DFT results

r2SCAN+rVV10 run on Ga(010) in contact with ZrN(001) finished: work of interfacial separation per unit area = 1.69 J/m^2, metal–substrate work of adhesion Wa (not exceeding 2σ_metal) = 1.69 J/m^2, θc = 73.9 degrees, interfacial distance = 2.46 Å
AK13 run on C30H18 in C2/c, external pressure of 8 GPa finished: harmonic mean of the directional hole effective masses = 1.197 m_e
r2SCAN with HSE06 band edges run on Cu2ZnIn2S5 in Cm, V_In center, 2a site (0.8, 0, 0.82), most favorable growth conditions for the defect (remark: further charges may be stable) finished: defect formation energy E^f for a mid-gap Fermi level = 1.50 eV
r²SCAN run on Ni3CdZn2Al12 in P4/mmm, elements: Cd and Zn finished: formation energy E_f of the most favorable Cd–Zn swap defect = 0.46 eV
r²SCAN run on Y2IrAl7Ge4 in P-42_1m, 193Ir Mössbauer spectrum finished: iridium isomer shift referenced to metallic iridium = 1.17 mm/s
r²SCAN run on (10-10)-oriented HfNiAl surface in P-62m, film thickness 11.8 Å finished: density of electronic states g(E) within roughly 0.2 eV on either side of the Fermi level = 0.521 states/eV per atom
r²SCAN run on Mg5Ag4 in P6_3/mcm finished: PDOS(EF) of silver 4d orbitals per eV per atom of Ag = 0.017
r2SCAN+rVV10 run on C20H22Br2N2O2 in P-1 finished: computed bandgap = 2.42 eV
GGA-PBEsol run on Ag7Cu in Cmmm, V_Ag^{×} center (next to 12 Ag), 32-atom supercell (remark: doubtful) finished: density of electronic states g(E) within roughly 0.4 eV on either side of the Fermi level = 0.254 states/eV per atom
r²SCAN run on Zn2AlCr3Se8 in R-3m finished: electron DOS mass mde = 3.6 m_e, 300 K effective density of conduction-band states NC = 1.7e+20 cm⁻³, spacing of the two lowest conduction bands in the spin channel of the CBM = 0.01 eV, effective mass of holes = 0.99 m_e, density of states effective mass of holes = 1.7 m_e, effective valence band density of states (300 K) = 5.8e+19 cm⁻³
r2SCAN with HSE06 band edges run on Sc3InS6 in R3, In_Sc center, site 3a: 0 0 0 (remark: further charges may be stable) finished: emission linewidth at room temperature for electron capture by the +4 charge state = 0.56 eV
HSE run on Rb2CoFeS4 in Fddd finished: computed bandgap = 1.44 eV
r2SCAN + SOC run on L12 YAl3, free carriers (electrons) (remark: The undoped crystal's own electrons and holes change the coefficient by 10 μV/K or more up to 10²¹ per cm³ at 300 K, up to 10²¹ at 600 K and up to 10²¹ at 900 K, and the second set's often at heavier doping and lower temperature too. Those values hang on the overlap, and on giving electrons and holes the same relaxation time. r2SCAN can close a real gap. HSE06 gives these bands no gap) finished: thermopower at 600 K for a doping level of 1e+18 cm⁻³ = 0 μV K⁻¹, thermopower at 600 K for a doping level of 1e+19 cm⁻³ = 0 μV K⁻¹, thermopower at 600 K for a doping level of 1e+20 cm⁻³ = 0 μV K⁻¹, thermopower at 600 K for a doping level of 1e+21 cm⁻³ = 0 μV K⁻¹
r²SCAN run on Cs2YbF5 in C2/m finished: average volume of cesium atoms by Bader partitioning = 34.5 Å3, average volume of ytterbium atoms by Bader partitioning = 12.2 Å3, average volume of fluorine atoms by Bader partitioning = 16.9 Å3
r2SCAN+rVV10 run on MnPS3 in R-3 finished: ⟨q_Bader⟩(Mn) = 1.26 e, ⟨q_Bader⟩(P) = 1.29 e, ⟨q_Bader⟩(S) = -0.85 e
r²SCAN run on (100)-oriented YGaO3 surface in C2/c, Ga-terminated, with O and 2 O beneath finished: surface energy σ = 1.32 J/m^2
r²SCAN run on PuOs3B2 in P6/mmm finished: density of states at the Fermi energy including spin-orbit interaction = 0.66 per eV per atom
r2SCAN+rVV10 run on AgV4S8 in Pm finished: nearest-neighbour V–S distance = 2.33 Å, nearest-neighbour Ag–S distance = 2.38 Å
r²SCAN run on Mn4NiZnN2 in P-6m2 finished: largest spin magnetic moment in an atom-centered sphere = 3.20 μ_B, energy of the lowest competing magnetic order relative to the lowest altermagnetic order = -267 meV per magnetic atom
PBE0 run on low quartz (SiO2), C_Si–Hf_Si (remark: C_Si–Hf_Si(-2) can rearrange into a lower defect; C_Si–Hf_Si(-2) has rearranged away from the named sites; the host may rearrange around C_Si–Hf_Si(-2); C_Si–Hf_Si can rearrange into a lower defect; some electrons of C_Si(-2) may be the host's own; the host may rearrange around C_Si(-2)) finished: pairing energy for C_Si′′ + Hf_Si^{×} -> (C_Si-Hf_Si)′′ (positive if bound) = 2.42 eV
HSE run on Ag2HgGeO4 in Fmm2 finished: computed minimum direct band gap = 0.94 eV
r²SCAN run on FeCo6Ga5 in Cmmm finished: second-order elastic constant C44 = 119 GPa, second-order elastic constant C55 = 124 GPa, second-order elastic constant C66 = 49.8 GPa
r²SCAN run on AgTeO3 in P2_1/m finished: static k value = 24.8
r²SCAN run on Ca5Pt4Ag in P4/mmm finished: Re εr at 633 nm wavelength = -16, imaginary relative permittivity (2nk) at 633 nm = 14